{"compound": "alpha-quartz GeO₂", "method": "PET-OMAD-S+D3(BJ) (machine-learned potential)", "volume of the conventional unit cell (9 atoms) [Å³]": 117.7}
{"compound": "Zn5SSe4", "space_group": "R3m", "method": "LDA", "volume of the conventional unit cell (hexagonal axes, 30 atoms) [Å³]": 635.4}
{"compound": "Sn₂Pb₃SSe₄", "space_group": "R3m, no. 160", "method": "MACE-MPA-0 (machine-learned potential)", "cell volume (hexagonal axes, 30 atoms) [Å³]": 858.8}
{"compound": "BiIn₈Ag₆Sb", "space_group": "Cm, no. 8", "method": "PET-MAD-S 1.6 (machine-learned potential)", "unit-cell volume [Å³]": 758.7, "number of formula units Z": 2}
{"compound": "In2PAs", "space_group": "P1", "method": "PET-OMAD-S+D3(BJ) (machine-learned potential)", "volume of the unit cell [Å³]": 207.8, "number of atoms in the cell": 8}
{"compound": "Pb₃SnCa₂Eu", "space_group": "C2/c, no. 15", "method": "PBEsol", "volume of the conventional unit cell (28 atoms) [Å³]": 879.6}
{"compound": "ZrNaCsF₆", "space_group": "P312, no. 149", "method": "PET-MAD-S 1.6 (machine-learned potential)", "cell volume [Å³]": 185.9, "number of formula units Z": 1, "volume per atom [Å³]": 20.65}
{"compound": "Ga₇Y₂", "space_group": "C2/m, no. 12", "method": "r2SCAN", "cell volume [Å³]": 732.6, "number of atoms in the cell": 36, "volume per atom [Å³]": 20.35}